DFT results

Fe4Ni5 (I4/mmm) by r2SCAN+rVV10 -> net moment 15.4 μB per formula unit
monoclinic CaBeSiO4 (Cc) by PBE -> net magnetic moment 0.00 μB per formula unit
Bi2GeS4 (R-3m) by r2SCAN+rVV10 -> net moment 0.00 μB per formula unit
La2Zn3Si (Fmmm) by r2SCAN -> total magnetic moment per formula unit 0.79 μB